r2SCAN+rVV10 gives tetragonal AlGaAs₂(100) [zincblende (110)] grown on cubic K₂O(111) a work per unit area to separate the interface into two free surfaces of 0.31 J/m2, a shortest nearest-neighbour distance across the interface of 3.33 Å and an interfacial dipole energy of 2.15 eV.

DFT (r2SCAN) gives SrAu5Al2As in Pmm2 a volume of 19.6 Å³ per atom.

DFT (r2SCAN) predicts that TiRh4Zn2Si in P4/mmm has an ω_p of 3.90 eV, an RMS Fermi velocity of 5.89 ×10⁵ m/s, a ρ_0λ product of 20.0 ×10⁻¹⁶ Ω m², a lowest Drude plasma frequency of 3.64 eV, a highest plasma frequency ω_p in any direction of 4.37 eV and a ρλ product along the best axis of 15.4 ×10⁻¹⁶ Ω m².

r2SCAN+U predicts that V₄O₅F₇ in P1 has an antiferromagnetic-to-paramagnetic transition temperature of 34 K, a mean-field transition temperature T_MF of 182 K, a Weiss constant θ of 155 K, a bandwidth of the spin-wave dispersion of 197 meV and a maximum magnon velocity of 5.1 km/s.

hybrid DFT (HSE06) predicts that Cs₂SiAsP in Ima2 has an electron band mass of 0.52 mₑ.

Vashishta (force field) gives SiO₂ in P6₃22 ([1-100] axis strained uniaxially by -3%) an E(ε) − E(0) of -0.709 meV/atom and a uniaxial tensile stress (negative in compression) of -2.416 GPa.

r2SCAN+rVV10 predicts that tetragonal TiAlN₂(001) [rock salt (100)] grown on cubic GeTe(100) has a shortest nearest-neighbour distance across the interface of 2.87 Å and an interfacial dipole energy of -2.22 eV.

hybrid DFT (HSE06) gives Cl on O's site next to Ge on Zr's site in monoclinic ZrO2 in P21/c a binding energy E_b (E_F at midgap, positive if bound) of 1.30 eV and a binding energy E_b (neutral defects, positive if bound) of 2.04 eV.